Computed values

DFT (r2SCAN) gives SrMgIn [P-62m] an elastic constant (C11) of 49.9 GPa, an elastic constant (C12) of 18.3 GPa, an elastic constant (C13) of 31.3 GPa, an elastic constant (C33) of 38.7 GPa and an elastic constant (C44) of 32.5 GPa.

DFT (PBEsol) predicts that CuIn3Sc3Si2 [P-62m] has a bulk modulus of 91 GPa.

DFT (PBEsol) gives Ba3Sr3Te2Se4 [C2] a lowest optical phonon at the zone centre (negative if imaginary) of 59.08 cm⁻¹, a mean electronic relative permittivity of 5.756 and a long-wavelength refractive index (mean over directions) of 2.399.

r2SCAN+U predicts that the (110) surface of FeSO4 [Pnma] (ending in O over O) has a theoretical gap at face of 2.95 eV.

hybrid DFT (HSE06) predicts that Au3La6Pd9Sb11Si [C222] has a density of states within about 0.4 eV of the Fermi level of 0.288 states/eV per atom.

DFT (r2SCAN) gives Pb2Y [I41/amd] a net magnetic moment of 0.00 μB/atom.

r2SCAN with HSE06 band edges gives a Dy-on-Mo antisite defect (Dy_Mo) in ClDyMoO4 [C2/m] (at the chemical potential limit most favorable to the defect) (remark: further charges may be stable) a formation energy with Fermi level at valence band top (charge 0) of 7.14 eV.

DFT (r2SCAN) predicts that BaCuSi2 [Pmmn] has a formation energy of -0.33 eV/atom.

DFT (r2SCAN) gives Zr2FePd9 [P4/mmm] a net magnetic moment of 0.00 μB/atom.

r2SCAN+D3(BJ)-ATM+SOC gives AlC2GaTa4 [P-6m2] a formation energy of -0.62 eV/atom.

r2SCAN+U predicts that AlCoLa2O6 [R-3] has a strongest infrared line of 407 cm-1, a strongest infrared line's intensity of 3027 km/mol, a total infrared intensity of 9296 km/mol and a highest polar longitudinal frequency of 719 cm-1.

DFT (r2SCAN) predicts that Au6Mn [P4/mmm] has a states at Fermi level with spin-orbit coupling of 0.33 per eV per atom.